Calculated properties

compound & space group & method & computed band gap [eV] \\
\hline
NaRaScB$_{2}$O$_{6}$ & R$\bar{3}$, rhombohedral & HSE06 & 5.35 \\
Sr$_{2}$P$_{2}$O$_{7}$ & C2/m, monoclinic & HSE06 & 6.74 \\
La3Tl3S3Te2Se & Cm & GW (G0W0 from r2SCAN) & 2.73 \\
AlAg$_{2}$BS$_{4}$ & I$\bar{4}$, tetragonal & DD-RSH-CAM with spin-orbit coupling & 3.69 \\